Simulation summary

* Al₈Fe₆Si₃Te₈ (P2/c, monoclinic): r²SCAN energy of formation -0.32 eV per atom
* Cu7Ag (Pmmm), (001) surface, ending in half a plane of Ag over Cu: r²SCAN work function 4.29 eV
* orthorhombic SiSe₂ (Ibam, orthorhombic): r2SCAN+rVV10 mean Bader basin volume (Si) 8.3 Å³, mean Bader basin volume (Se) 37.8 Å³
* In₂Pt₂O₇ (Fd3̄m, cubic), for T = 300 K: r²SCAN lattice thermal conductivity 16 W/(m K), isotopically pure lattice thermal conductivity 16 W/(m K), lattice thermal conductivity in 100 nm grains 6.9 W/(m K), lattice thermal diffusivity 5.9 mm²/s, isochoric heat capacity 2.69 MJ/(m³ K), heat capacity weighted anharmonic linewidth percent of frequency 1.2
* SnIrBaGe (P4/nmm, tetragonal): r²SCAN elastic constant (C11) 128 GPa, elastic constant (C12) 42.3 GPa, elastic constant (C13) 29.8 GPa, elastic constant (C33) 88.6 GPa, elastic constant (C44) 16.7 GPa, elastic constant (C66) 47.6 GPa
* La₃O₄Br (P4/mmm, tetragonal): r²SCAN mean electron mass 0.53 electron masses
* Sb4Se3S3 (P21/m), Sb 3d core level, reference: antimony, in space group 166: r²SCAN binding energy from the valence band top 528.55 eV, binding energy shift 0.35 eV, initial state part of the shift -0.31 eV, screening part of the shift 0.66 eV
* Mo₂La₂C₃ (C2/m, monoclinic): r²SCAN density 6.882 g/cm³, mean distance to the nearest neighbour 2.221 Å, lattice constant a 11.58 Å, lattice constant b 4.120 Å, lattice constant c 5.606 Å, β of the conventional cell 114.2 °